Computed values

Formula & Symmetry & Functional & Result \\
\hline
AcTiO$_3$ & Pm$\bar{3}$m & r²SCAN+rVV10 & unit cell volume (Z = 1) 63.20 Å³ \\
LiZn$_4$AuSi$_4$F$_{30}$ & P1 & r²SCAN+rVV10 & unit cell volume 434.4 Å³; number of formula units Z 1 \\